Simulation summary

[r2SCAN+rVV10] OsSn7Ag16Se16S8 (Pm): cell volume = 1234 Å³, number of atoms in the cell = 48
[r2SCAN] PdBaSi (P213): unit cell volume (Z = 4) = 301.1 Å³
[PBEsol] ThCs2Rb2O4 (C2/m): cell volume (Z = 2) = 435.6 Å³, volume per atom = 24.20 Å³
[LDA] GePbCSn (R3m): unit-cell volume (hexagonal axes, 12 atoms) = 280.6 Å³
[r2SCAN+rVV10] Hf2PNS (P21/m): unit-cell volume (20 atoms) = 348.2 Å³, volume per atom = 17.41 Å³
[vdW-DF2] In3AgK2Se6 (C2/c): volume of the conventional unit cell (96 atoms) = 3219 Å³
[r2SCAN+D3(BJ)] Pt3S5O (R3): unit cell volume (hexagonal axes, Z = 3) = 470.5 Å³, volume per atom = 17.43 Å³
[PET-OMAD-S (machine-learned potential)] LaGaSe2 (P21): conventional cell volume = 193.3 Å³, number of formula units Z = 2
[r2SCAN] Mn7Ge2Sb16 (R-3): unit cell volume (hexagonal axes) = 1888 Å³, number of formula units Z = 3
[LDA] UAgP2 (I4/mmm) (remark: doubtful): volume of the conventional unit cell = 269.4 Å³, number of formula units Z = 4
[vdW-DF3-opt2] L12 niobium trialuminide: unit-cell volume (4 atoms) = 63.63 Å³
[PET-OMat-S (machine-learned potential)] ordered Mg0.6Hg0.4O (R-3m): unit cell volume (hexagonal axes) = 352.0 Å³, number of atoms in the cell = 30, volume per atom = 11.73 Å³
[r2SCAN+U] FeTlO2 (R-3c): volume of the conventional unit cell (hexagonal axes, 48 atoms) = 774.7 Å³
[SevenNet-0 (machine-learned potential)] NiHf2Si2 (Immm): unit cell volume (10 atoms) = 156.6 Å³
[PET-OMat-S (machine-learned potential)] Hg4BeS5 (R3m): cell volume V (hexagonal axes) = 729.1 Å³, number of atoms in the cell = 30
[r2SCAN+rVV10] BiGaTe (R-3m): cell volume V (hexagonal axes, 18 atoms) = 592.7 Å³
[HSE06] GaAl2Zr (I4/mmm): unit-cell volume (8 atoms) = 139.8 Å³
[r2SCAN] KTaO3 (potassium metatantalate) (R-3): unit cell volume (hexagonal axes) = 456.3 Å³, number of formula units Z = 6, volume per atom = 15.21 Å³
[MACE-MPA-0 (machine-learned potential)] Cd3Pb2SeTe4 (I4mm): conventional cell volume = 619.3 Å³, number of formula units Z = 2, volume per atom = 30.96 Å³
[r2SCAN] Lu2Sr3O6 (C2/m): unit cell volume (Z = 2) = 355.5 Å³
[BLYP] SnPb2S3 (Immm): volume of the unit cell = 338.6 Å³, number of atoms in the cell = 12, volume per atom = 28.21 Å³
[HSE06] ordered In0.5Al0.5N (I-42d): conventional cell volume (16 atoms) = 202.2 Å³
[PBE] TaB3 (R-3m): unit cell volume (hexagonal axes) = 215.8 Å³, number of atoms in the cell = 24
[PBE] Li2FeTe2 (P-4m2) (remark: not the ground state): conventional cell volume (Z = 1) = 129.0 Å³
[HSE06] R-Nb2O5 (C2/m): volume of the unit cell = 193.9 Å³, number of atoms in the cell = 14
[r2SCAN] Y4CS3 (Cmmm): cell volume = 322.4 Å³, number of formula units Z = 2
[HSE06] BaSi6ON8 (Imm2): volume of the conventional unit cell = 381.1 Å³, number of formula units Z = 2
[Tersoff (force field)] ordered Ge0.4375Si0.5625 (Pm): unit-cell volume (16 atoms) = 337.8 Å³, volume per atom = 21.12 Å³
[r2SCAN] Nb2Zn3Al (R-3m): unit cell volume (hexagonal axes) = 269.1 Å³, number of atoms in the cell = 18, volume per atom = 14.95 Å³
[r2SCAN] ZnIr4Sc5 (P4/mmm): unit cell volume = 169.0 Å³, number of atoms in the cell = 10
[PBEsol] AgGe2P3 (Cc): unit cell volume = 497.9 Å³, number of atoms in the cell = 24
[PET-OMat-S (machine-learned potential)] Ag2BaSe2 (I41/amd): volume of the unit cell (20 atoms) = 613.8 Å³